RbBeCl3 (Cmc21) | r²SCAN+rVV10 | electron effective mass m_n* (density of states) 0.45 mₑ | N_c at 300 K 7.5e+18 cm⁻³ | CB1–CB2 separation 0.71 eV | m_h* 2.1 mₑ | hole DOS mass m_dh 3.8 mₑ | VB effective density of states at 300 K 1.9e+20 cm⁻³
LiSrAgGeS4 (No. 82) | DFT (r2SCAN) | electron effective mass m_n* (density of states) 0.48 mₑ | N_c at 300 K 8.4e+18 cm⁻³ | CB1–CB2 separation 2.00 eV | m_h* 0.80 mₑ | hole DOS mass m_dh 0.80 mₑ | VB effective density of states at 300 K 1.8e+19 cm⁻³
K2CeO3 (C2/m) | DFT (r2SCAN) | electron effective mass m_n* (density of states) 23 mₑ | N_c at 300 K 2.7e+21 cm⁻³ | CB1–CB2 separation 0.00 eV | m_h* 7.1 mₑ | hole DOS mass m_dh 6.5 mₑ | VB effective density of states at 300 K 4.1e+20 cm⁻³
cesium magnesium titanium sulfide Cs2MgTiS4 (No. 70) | r²SCAN+rVV10 | electron effective mass m_n* (density of states) 2.8 mₑ | N_c at 300 K 1.2e+20 cm⁻³ | CB1–CB2 separation 0.00 eV | m_h* 2.3 mₑ | hole DOS mass m_dh 3.6 mₑ | VB effective density of states at 300 K 1.7e+20 cm⁻³
GdCuOTe (No. 129) | DFT (r2SCAN) | electron effective mass m_n* (density of states) 4.4 mₑ | N_c at 300 K 2.3e+20 cm⁻³ | gap to the next-higher conduction band in the same spin channel 0.08 eV | m_h* 0.54 mₑ | hole DOS mass m_dh 2.4 mₑ | VB effective density of states at 300 K 9.5e+19 cm⁻³
InNb4Te4Se4 (No. 160) | r²SCAN+rVV10 | electron effective mass m_n* (density of states) 5.7 mₑ | N_c at 300 K 3.4e+20 cm⁻³ | gap to the next-higher conduction band in the same spin channel 0.07 eV | energy of the opposite-spin conduction band minimum above the CBM 0.07 eV | m_h* 6.3 mₑ | hole DOS mass m_dh 7.1 mₑ
LiBiHfS4 (Imma) | DFT (r2SCAN) | electron effective mass m_n* (density of states) 2.0 mₑ | N_c at 300 K 7e+19 cm⁻³ | CB1–CB2 separation 0.59 eV | m_h* 0.47 mₑ | hole DOS mass m_dh 0.48 mₑ | VB effective density of states at 300 K 8.4e+18 cm⁻³
C4H14Br4N2Sn (No. 14) | r²SCAN+rVV10 | electron effective mass m_n* (density of states) 3.0 mₑ | N_c at 300 K 1.3e+20 cm⁻³ | CB1–CB2 separation 0.00 eV | m_h* 9.1 mₑ | hole DOS mass m_dh 9.1 mₑ | VB effective density of states at 300 K 6.9e+20 cm⁻³
Ra2LuNpO6 (Fm-3m) | DFT (r2SCAN) | electron effective mass m_n* (density of states) 26 mₑ | N_c at 300 K 3.3e+21 cm⁻³ | gap to the next-higher conduction band in the same spin channel 0.00 eV | m_h* 6.0 mₑ | hole DOS mass m_dh 5.6 mₑ | VB effective density of states at 300 K 3.3e+20 cm⁻³
LiBS2O8 (No. 7) | DFT (r2SCAN) | electron effective mass m_n* (density of states) 0.67 mₑ | N_c at 300 K 1.4e+19 cm⁻³ | CB1–CB2 separation 1.13 eV | hole DOS mass m_dh 26 mₑ | VB effective density of states at 300 K 3.2e+21 cm⁻³ | ΔE(VB1–VB2) 0.00 eV
cerium silver scandium sulfide CeAg2Sc2S6 (No. 12) | DFT (r2SCAN) | electron effective mass m_n* (density of states) 20 mₑ | N_c at 300 K 2.2e+21 cm⁻³ | CB1–CB2 separation 0.14 eV | m_h* 0.91 mₑ | hole DOS mass m_dh 1.7 mₑ | VB effective density of states at 300 K 5.8e+19 cm⁻³
Cs2MgGeO4 (Pc) | DFT (r2SCAN) | electron effective mass m_n* (density of states) 0.38 mₑ | N_c at 300 K 5.8e+18 cm⁻³ | CB1–CB2 separation 1.39 eV | m_h* 4.3 mₑ | hole DOS mass m_dh 5.0 mₑ | VB effective density of states at 300 K 2.8e+20 cm⁻³
YMnO3 (P21/m) | r²SCAN+U | electron effective mass m_n* (density of states) 6.1 mₑ | N_c at 300 K 3.8e+20 cm⁻³ | gap to the next-higher conduction band in the same spin channel 1.69 eV | m_h* 7.1 mₑ | hole DOS mass m_dh 12 mₑ | VB effective density of states at 300 K 1e+21 cm⁻³
C22H18Cl4O4 (No. 12) | r²SCAN+rVV10 | electron effective mass m_n* (density of states) 4.3 mₑ | N_c at 300 K 2.2e+20 cm⁻³ | CB1–CB2 separation 2.62 eV | m_h* 1.0 mₑ | hole DOS mass m_dh 4.9 mₑ | VB effective density of states at 300 K 2.7e+20 cm⁻³
C12H10MnN4O10 (No. 15) | r²SCAN+rVV10 | electron effective mass m_n* (density of states) 7.8 mₑ | N_c at 300 K 5.5e+20 cm⁻³ | gap to the next-higher conduction band in the same spin channel 0.00 eV | hole DOS mass m_dh 21 mₑ | VB effective density of states at 300 K 2.5e+21 cm⁻³ | separation of the two highest valence bands in the VBM spin channel 0.09 eV
Cu2MnSnSeS3 (Cm) | DFT (r2SCAN) | electron effective mass m_n* (density of states) 0.19 mₑ | N_c at 300 K 2.1e+18 cm⁻³ | gap to the next-higher conduction band in the same spin channel 1.14 eV | m_h* 1.3 mₑ | hole DOS mass m_dh 2.0 mₑ | VB effective density of states at 300 K 6.9e+19 cm⁻³
KAgTeF6 (No. 143) | DFT (r2SCAN) | electron effective mass m_n* (density of states) 4.1 mₑ | N_c at 300 K 2.1e+20 cm⁻³ | CB1–CB2 separation 0.75 eV | m_h* 13 mₑ | hole DOS mass m_dh 16 mₑ | VB effective density of states at 300 K 1.6e+21 cm⁻³
K2Ga2O(PO4)2 (No. 2) | DFT (r2SCAN) | electron effective mass m_n* (density of states) 0.53 mₑ | N_c at 300 K 9.7e+18 cm⁻³ | CB1–CB2 separation 2.88 eV | m_h* 6.8 mₑ | hole DOS mass m_dh 6.9 mₑ | VB effective density of states at 300 K 4.5e+20 cm⁻³
gadolinium indium iodide GdInI (No. 164) | r²SCAN+rVV10 | electron effective mass m_n* (density of states) 1.5 mₑ | N_c at 300 K 4.5e+19 cm⁻³ | gap to the next-higher conduction band in the same spin channel 0.11 eV | m_h* 0.87 mₑ | hole DOS mass m_dh 1.1 mₑ | VB effective density of states at 300 K 3e+19 cm⁻³
potassium beryllium scandium telluride KBeScTe3 (No. 63) | r²SCAN+rVV10 | electron effective mass m_n* (density of states) 0.89 mₑ | N_c at 300 K 2.1e+19 cm⁻³ | CB1–CB2 separation 0.14 eV | m_h* 0.37 mₑ | hole DOS mass m_dh 0.65 mₑ | VB effective density of states at 300 K 1.3e+19 cm⁻³
calcium copper sulfide CaCu2S2 (No. 141) | DFT (r2SCAN) | electron effective mass m_n* (density of states) 0.35 mₑ | N_c at 300 K 5.3e+18 cm⁻³ | CB1–CB2 separation 0.00 eV | m_h* 0.90 mₑ | hole DOS mass m_dh 2.4 mₑ | VB effective density of states at 300 K 9.5e+19 cm⁻³
HgHfCl6 (R-3) | r²SCAN+rVV10 | electron effective mass m_n* (density of states) 1.7 mₑ | N_c at 300 K 5.7e+19 cm⁻³ | CB1–CB2 separation 1.77 eV | m_h* 2.6 mₑ | hole DOS mass m_dh 7.1 mₑ | VB effective density of states at 300 K 4.8e+20 cm⁻³
cesium thallium manganese chloride Cs2Tl2MnCl6 (No. 12) | r²SCAN+U+rVV10 | electron effective mass m_n* (density of states) 1.2 mₑ | N_c at 300 K 3.5e+19 cm⁻³ | gap to the next-higher conduction band in the same spin channel 0.70 eV | energy of the opposite-spin conduction band minimum above the CBM 0.01 eV | m_h* 1.6 mₑ | hole DOS mass m_dh 2.2 mₑ
NaAlAs2O7 (No. 14) | DFT (r2SCAN) | electron effective mass m_n* (density of states) 0.47 mₑ | N_c at 300 K 8e+18 cm⁻³ | CB1–CB2 separation 1.40 eV | m_h* 5.5 mₑ | hole DOS mass m_dh 6.9 mₑ | VB effective density of states at 300 K 4.6e+20 cm⁻³